## Ca2PtAg [P2_1/m, #11], (20-1) slab
DFT-r2SCAN results
work function: 3.0 eV

## Ti4NiAg [P4/mmm]
DFT-r2SCAN results
Drude plasma energy ħΩ_p: 3.07 eV
Fermi velocity v_F (rms): 2.85 ×10⁵ m/s
ρ_0λ product: 16.3 ×10⁻¹⁶ Ω m²
minimum plasma energy ħω_p: 3.06 eV
maximum plasma frequency: 3.10 eV
best-axis ρλ: 15.8 ×10⁻¹⁶ Ω m²

## Ba2Ru3O8 [C2/m]
DFT-r2SCAN results
ratio of bulk to shear moduli (K/G): 3.82
longitudinal acoustic velocity: 5.15 km s⁻¹
transverse sound velocity: 2.27 km s⁻¹
average acoustic velocity: 2.56 km s⁻¹
Debye temperature θ_D: 309 K
κ_L,min: 0.89 W/m-K

## BaIr2Ga2B [P4/mmm, #123]
DFT-r2SCAN results
Ga quadrupolar coupling magnitude: 1.85 MHz
highest Ga NQR frequency: 0.926 MHz
V_zz(B): 2.29 ×10²¹ V/m²
EFG asymmetry (B): 0.00
B quadrupolar coupling magnitude: 2.25 MHz
highest B NQR frequency: 1.12 MHz

## MgZnO2 [Pna2_1, #33], bands: hse06, direction: fastest, kelvin: 300, field: 300, length: 50
ensemble Monte Carlo (on r²SCAN's valleys corrected by HSE06) results
v_drift (electrons, F = 300 kV/cm): 2.01 10⁷ cm/s
average electron energy at 300 kV/cm: 0.159 eV
average electron velocity over the first 50 nm at 300 kV/cm: 1.89 10⁷ cm/s
longitudinal electron mobility (∥ E, Monte Carlo): 330 cm2/V·s

## MgBe2Se3 [Cc, #9], free carriers (electrons)
HSE06+SOC results
S at carrier concentration 1e+18 cm⁻³ and T = 600 K: -477 μV K⁻¹
S at carrier concentration 1e+19 cm⁻³ and T = 600 K: -284 μV K⁻¹
S at carrier concentration 1e+20 cm⁻³ and T = 600 K: -140 μV K⁻¹

## ruthenium(III) iodide [P6_3/mcm, #193], shear strain of +1.5% between the [0001] and [1-100] directions
DFT (LDA) results
electronic density of states near the Fermi level (within about 0.2 eV): 0.890 states/eV per atom
strain-induced change in total energy: 0.128 meV atom⁻¹
tangential stress: 0.093 GPa

## Be2Ge2AsP3 [C2, #5], germanium-site antimony, under the most favorable growth conditions for the defect
r²SCAN with HSE06 band edges results
charge-state +1 formation energy (E_F at the VB maximum): 0.45 eV
charge-state 0 formation energy (E_F at the VB maximum): 1.76 eV